Calculated properties

B3PW91 run on HfS (space group I41md) finished: unit cell volume (Z = 4) = 135.3 Å³, volume per atom = 16.91 Å³
DFT-r2SCAN run on V5CN4 (space group R-3m) finished: conventional cell volume (hexagonal axes, Z = 3) = 261.6 Å³
MACE-MPA-0 (machine-learned potential) run on CaCsSbCl6 (space group P312) finished: cell volume V = 355.5 Å³, number of atoms in the cell = 9
r²SCAN+rVV10 run on KNaBa2S3 (space group R3m) finished: unit-cell volume (hexagonal axes) = 650.2 Å³, number of formula units Z = 3
DFT-PBEsol run on In2Ga4AsP3Sb2 (space group C2) finished: unit cell volume (24 atoms) = 597.3 Å³, volume per atom = 24.89 Å³
DFT-r2SCAN run on Sc5Ag4Si6 (space group Immm) finished: volume of the unit cell (30 atoms) = 527.7 Å³
DFT-HSE06 run on Zr2ScBa3O8F (space group P4mm) finished: unit cell volume (Z = 1) = 220.5 Å³
PET-OMat-S (machine-learned potential) run on HfSi5C5Sn (space group P3m1) finished: conventional cell volume = 158.0 Å³, number of formula units Z = 1
DFT (LDA) run on 2H-SnS2 finished: volume of the unit cell = 64.89 Å³, number of atoms in the cell = 3
DFT-r2SCAN run on CdCaSrTeO6 (space group Cm) finished: unit-cell volume = 267.8 Å³, number of atoms in the cell = 20
DFT (LDA) run on CuS (space group P63mc) finished: volume of the unit cell (12 atoms) = 196.7 Å³, volume per atom = 16.39 Å³
OFR2 run on BaTlS6I (space group P-6m2) finished: unit cell volume = 276.0 Å³, number of atoms in the cell = 9
DFT-HSE06 run on β-MoB finished: unit cell volume = 81.18 Å³, number of atoms in the cell = 8, volume per atom = 10.15 Å³
DFT-r2SCAN run on Nb3SrBr9 (space group P-1) finished: unit cell volume = 810.9 Å³, number of formula units Z = 2
SevenNet-l3i5 (machine-learned potential) run on ZrV3Si8 (space group Cm) finished: conventional cell volume = 334.3 Å³, number of formula units Z = 2
DFT-r2SCAN run on ZnBeGe2As4 (space group Pc) finished: conventional cell volume = 676.8 Å³, number of atoms in the cell = 32
SevenNet-l3i5 (machine-learned potential) run on Sr2PbO4-type SnCd2O4 finished: cell volume (Z = 2) = 186.4 Å³
N12 run on AuCuI2 (space group P-4m2) finished: conventional cell volume = 120.7 Å³, number of atoms in the cell = 4, volume per atom = 30.18 Å³
DFT-PBEsol run on Al2ZnLaGe (space group Fmm2) finished: volume of the conventional unit cell = 389.5 Å³, number of atoms in the cell = 20
DFT-PBEsol run on Bi2CaLi2Na2 (space group R-3m) finished: unit cell volume (hexagonal axes, 21 atoms) = 547.3 Å³, volume per atom = 26.06 Å³
MACE-MPA-0 (machine-learned potential) run on HfZr2O6 (space group P-3m1) finished: cell volume = 101.3 Å³, number of atoms in the cell = 9
rVV10 run on tetradymite (Bi2Te2S) (space group R-3m) finished: conventional cell volume (hexagonal axes, Z = 3) = 491.8 Å³
r²SCAN+rVV10 run on AlIn3Se6 (space group P1) finished: unit cell volume = 276.4 Å³, number of formula units Z = 1
DFT-PBE run on V3MoCo4Si4 (space group P-43m) finished: unit cell volume = 161.9 Å³, number of formula units Z = 1, volume per atom = 13.49 Å³